{"formula": "Rb2USe2S2", "sg": "Immm", "xc": "r²SCAN+rVV10", "electron mass parallel to the a-axis [m₀]": 1.3, "electron effective mass me* along the b direction [m₀]": 8.7}